DFT results

| Compound | Symmetry | Case | Theory | Volume [Å³ per atom] |
|---|---|---|---|---|
| W3Co2Al3 | P-62m | +2.4% biaxial strain in the (11-20) plane | HSE06 | 14.5 |
| ZnCr2Se4 | No. 227 | - | r2SCAN-L | 21.0 |